Computed values

With DFT (r2SCAN), we obtain for hexagonal CuY2Si3 (P6/mmm) a L* (CIELAB colour) of 79, a CIELAB red-green coordinate a* of -3, a b* of 12 and a colour coordinate C* (CIELAB) of 12.

With r2SCAN+rVV10, we obtain for orthorhombic V2NiS5 (Cmcm) a net magnetization of 0.00 μB per atom.